- ordered AlSb0.25As0.75 [P-43m], substitutional C impurity at the As site, in the growth that favours it most: r2SCAN+rVV10 with HSE06 band edges formation energy with Fermi level at valence band top (charge 0) 2.01 eV, formation energy with Fermi level at valence band top (charge -1) 2.09 eV
- CoMo [P4/mmm], -1% biaxial strain in the (001) plane: PET-OMat-S (machine-learned potential) lowest optical phonon at the zone centre (negative if imaginary) 180.5 cm⁻¹
- CuRb2Te2 [C2/m]: r2SCAN+rVV10 energy of formation -0.8 eV/atom
- PtMnTi2Sb2 [R3m]: DFT (r2SCAN) mean Bader basin volume (Ti) 11.8 Å³, mean Bader basin volume (Mn) 15.3 Å³, mean Bader basin volume (Pt) 24.8 Å³, mean Bader basin volume (Sb) 25.8 Å³